Simulation summary

CaMgAuZn [F$\bar{4}$3m]; DFT (r2SCAN); mean Ca Bader volume: 13.0 Å^3; mean Mg Bader volume: 7.5 Å^3; mean Au Bader volume: 35.5 Å^3; mean Zn Bader volume: 26.3 Å^3
NiSnF6 [R-3], at 10 GPa; r2SCAN+rVV10; magnetization M: 0.25 μB per atom
orthorhombic CaSc$_{2}$O$_{4}$(100) on a monoclinic Ga$_{2}$O$_{3}$(100) substrate; r2SCAN+rVV10; ideal work of separation: 1.11 J/m2; shortest interatomic distance across the interface: 1.97 Å; interfacial dipole energy: -1.55 eV
La$_{12}$Co$_{6}$Si [Im$\bar{3}$]; DFT (r2SCAN); D(E$_{F}$): 0.66 per eV per atom